[r2SCAN meta-GGA] Ag2YGe2 [#139]: unit-cell volume (Z = 2) = 196.2 Å³, volume per atom = 19.62 Å³
[MACE-MPA-0 (machine-learned potential)] Zn2Pb3S5 [#12]: unit cell volume = 516.3 Å³, number of formula units Z = 2
[r2SCAN meta-GGA] LiI·H2O [#74]: cell volume V = 311.6 Å³, number of atoms in the cell = 20, volume per atom = 15.58 Å³
[SevenNet-0 (machine-learned potential)] ZnCdCa2O4 [#123]: conventional cell volume = 104.5 Å³, number of formula units Z = 1
[GGA-PBE] HgTe [#216]: conventional cell volume (8 atoms) = 294.9 Å³
[r2SCAN meta-GGA] Al11Ba [#141]: unit cell volume = 907.2 Å³, number of formula units Z = 4, volume per atom = 18.90 Å³
[GGA-PBEsol] Ag2ZnCl4 [I-42m]: unit cell volume (14 atoms) = 371.4 Å³
[GGA-PBEsol] Sc2O3 [R-3]: cell volume (hexagonal axes, Z = 6) = 366.1 Å³
[GGA-PBEsol] LiTlSSe [Cc]: conventional cell volume (16 atoms) = 399.1 Å³
[r2SCAN meta-GGA] SnGa3Co4 [#166]: unit cell volume (hexagonal axes) = 302.2 Å³, number of formula units Z = 3, volume per atom = 12.59 Å³
[PET-MAD-S 1.6+D3(BJ) (machine-learned potential)] TiZrO4 [#12]: conventional cell volume = 305.6 Å³, number of atoms in the cell = 24
[r2SCAN meta-GGA] kagome Fe3Sn2 [R-3m]: volume of the conventional unit cell (hexagonal axes, 30 atoms) = 491.4 Å³, volume per atom = 16.38 Å³
[optB88-vdW] Sn2NaRbP2 [#187]: unit cell volume = 173.4 Å³, number of atoms in the cell = 6
[PET-OMAD-S (machine-learned potential)] W2ZrHfS8 [#12]: unit cell volume = 456.4 Å³, number of formula units Z = 2
[r2SCAN meta-GGA] YbCaS2 [#166]: cell volume V (hexagonal axes, 12 atoms) = 267.5 Å³
[r2SCAN+U] Cu3O5B [#14]: cell volume (Z = 4) = 360.0 Å³
[GGA-PBE] LuAuSSe [#160]: unit cell volume (hexagonal axes) = 293.8 Å³, number of formula units Z = 3, volume per atom = 24.48 Å³
[r2SCANh] Ti7Zn16GeO32 [#12]: unit cell volume = 1195 Å³, number of atoms in the cell = 112
[HSE06 hybrid DFT] MoCs3O3H3 [#146]: unit-cell volume (hexagonal axes) = 622.1 Å³, number of atoms in the cell = 30
[PET-MAD-S 1.6 (machine-learned potential)] HfNbN2 [Pmma]: volume of the unit cell (8 atoms) = 88.66 Å³
[GGA-PBEsol] InAl3As4 [Fmm2]: unit cell volume = 770.8 Å³, number of atoms in the cell = 32
[r2SCAN+rVV10] Mg2BiSe3F [#12]: volume of the conventional unit cell (Z = 4) = 602.6 Å³
[GGA-PBEsol] RuSn [Pm-3m]: unit-cell volume (Z = 1) = 32.67 Å³, volume per atom = 16.33 Å³
[r2SCAN+SOC] ZrK3NaSe2S2 [#35]: unit-cell volume (Z = 2) = 946.4 Å³